Calculated properties

Task: estimate the GGA-PBEsol result for Bi2ScAlO6 (R3).
Answer: unit-cell volume (hexagonal axes, Z = 3) 365.8 Å³ and volume per atom 12.19 Å³

Task: estimate the r²SCAN result for GaInNAs (Pmn21).
Answer: unit-cell volume 149.9 Å³ and number of atoms in the cell 8

Q: What does HSE give for Cd5HgSTe5 (Pmm2)?
A: The unit-cell volume (Z = 1) is 402.2 Å³.

Q: What does PBEsol+U give for AuO2Sc (P63/mmc)?
A: The unit-cell volume is 108.3 Å³, the number of atoms in the cell is 8 and the volume per atom is 13.54 Å³.

Q: What does r2SCAN+SOC give for Al4CaZn3 (P4/mmm)?
A: The unit-cell volume is 147.3 Å³ and the number of formula units Z is 1.

Task: estimate the rev-vdW-DF2 result for BiLiO2 (P4mm).
Answer: unit-cell volume (4 atoms) 56.47 Å³

Q: What does PET-MAD-S 1.6 (machine-learned potential) give for AsBiGaIn (Pmm2)?
A: The unit-cell volume (Z = 1) is 120.5 Å³.

Task: estimate the RPBE result for CsLiSO4 (Pnma).
Answer: unit-cell volume 518.0 Å³ and number of formula units Z 4

Q: What does GGA-PBE give for RbY2H6 (I4/mmm)?
A: The unit-cell volume (Z = 2) is 261.0 Å³ and the volume per atom is 14.50 Å³.

Q: What does r2SCAN+rVV10 give for Cl4GeMoS2 (P312)?
A: The unit-cell volume (Z = 4) is 859.5 Å³.

Q: What does GGA-PBEsol give for HfMo3N6Nb2 (P3m1)?
A: The unit-cell volume is 124.1 Å³ and the number of formula units Z is 1.

Task: estimate the r²SCAN result for strontium monosilicide (Pnma).
Answer: unit-cell volume 220.6 Å³, number of formula units Z 4 and volume per atom 27.57 Å³

Q: What does GFN1-xTB (tight binding) give for SnSi11 (C222)?
A: The unit-cell volume is 412.3 Å³, the number of formula units Z is 2 and the volume per atom is 17.18 Å³.

Task: estimate the r2SCAN+rVV10 result for AgBi2SbO6 (Pbcn).
Answer: unit-cell volume (40 atoms) 593.6 Å³

Task: estimate the LDA result for lithium thioindate (P3m1).
Answer: unit-cell volume (4 atoms) 78.13 Å³

Task: estimate the r²SCAN result for MgRhY (Pnma).
Answer: unit-cell volume (Z = 4) 246.6 Å³ and volume per atom 20.55 Å³

Q: What does MACE-MPA-0 (machine-learned potential) give for Nb5P6Ta (P-6)?
A: The unit-cell volume is 215.0 Å³, the number of formula units Z is 1 and the volume per atom is 17.92 Å³.

Task: estimate the LDA result for GaIn2P3 (Imm2).
Answer: unit-cell volume (Z = 2) 276.7 Å³

Q: What does GGA-PBE give for HgSnSr (P63mc)?
A: The unit-cell volume (6 atoms) is 179.5 Å³.

Q: What does r²SCAN give for cesium aluminate (P2/m)?
A: The unit-cell volume is 281.1 Å³, the number of formula units Z is 4 and the volume per atom is 17.57 Å³.

Q: What does r²SCAN give for FrTe2O6 (R-3m)?
A: The unit-cell volume (hexagonal axes) is 858.6 Å³ and the number of atoms in the cell is 54.

Task: estimate the r²SCAN result for CoCrNi2 (I-4m2).
Answer: unit-cell volume (8 atoms) 88.08 Å³

Q: What does MACE-MPA-0 (machine-learned potential) give for FeNTi2 (R-3m) (remark: doubtful: it relaxed to a cell whose proportions differ from the given one's by over 8%)?
A: The unit-cell volume (hexagonal axes) is 139.7 Å³, the number of formula units Z is 3 and the volume per atom is 11.64 Å³.

Task: estimate the SCAN result for Hf2Si2V (P4/mbm).
Answer: unit-cell volume (10 atoms) 161.7 Å³

Task: estimate the LDA result for β-PtI2 (P21/c).
Answer: unit-cell volume 341.0 Å³ and number of atoms in the cell 12

Q: What does r2SCAN+U give for CeCo3F12Hg2 (C2/m)?
A: The unit-cell volume (Z = 2) is 678.6 Å³.

Q: What does r2SCAN+D3(BJ) give for AlGa5N3P3 (Cm)?
A: The unit-cell volume (24 atoms) is 369.5 Å³.

Q: What does PET-OMat-S (machine-learned potential) give for BaEuV2O6 (P4/mmm)?
A: The unit-cell volume (Z = 1) is 124.4 Å³.

Q: What does r²SCAN give for BF5LiNa (C2/c)?
A: The unit-cell volume (32 atoms) is 362.9 Å³.

Task: estimate the r²SCAN result for CoSiV (R-3m).
Answer: unit-cell volume (hexagonal axes) 239.4 Å³ and number of atoms in the cell 18

Q: What does PET-OMAD-S (machine-learned potential) give for Mg3S3SeZn (Cm)?
A: The unit-cell volume is 360.6 Å³, the number of formula units Z is 2 and the volume per atom is 22.54 Å³.

Task: estimate the GGA-PBE result for Ir2NiPdSi4 (Pm).
Answer: unit-cell volume (8 atoms) 113.1 Å³